According to r²SCAN+U, monoclinic VNb3Mn2O12 in Pc has a N_V (300 K) of 7.5e+20 cm^-3, an E(VB) − E(VB−1) in the spin channel of the valence-band maximum of 0.10 eV and an energy offset to the valence-band maximum of the other spin channel of 0.01 eV.